Calculated properties

Within r2SCAN meta-GGA, CdZnSnSe4 (space group I-4) (+2% biaxial strain in the (001) plane, other dimensions held) (remark: without LO-TO splitting) is found to have an ω_max(Γ) of 232 1/cm.
Within r2SCAN meta-GGA, Pr2ZnBi4 (space group P-4m2) is found to have an average volume per atom of 30.2 Å³ per atom.
CrPd2Pt8 (space group C2/m) was studied in r2SCAN meta-GGA, where its ρλ along the worst axis equals 14.7 ×10⁻¹⁶ Ω m².
β-GaS (space group P63/mmc) was studied in r2SCAN+rVV10, where its average linear thermal expansion coefficient at 300 K equals 9.3 ×10⁻⁶ K⁻¹, its average linear CTE (300–1000 K) equals 10.0 ×10⁻⁶ K⁻¹, its mean linear CTE at 300 K (full QHA) equals 10.0 ×10⁻⁶ K⁻¹, its mode-averaged Grüneisen parameter ⟨γ⟩ at T = 300 K equals 0.42, its thermal pressure coefficient at 300 K equals 0.72 MPa/K and its zero-point volume expansion equals 0.49 % of volume.